- copper indium telluride [I-42d, No. 122]: vdW-DF2 volume of the conventional unit cell 551.5 Å³, number of atoms in the cell 16, volume per atom 34.47 Å³
- chalcopyrite copper gallium telluride: PBEsol+U volume of the conventional unit cell (16 atoms) 431.0 Å³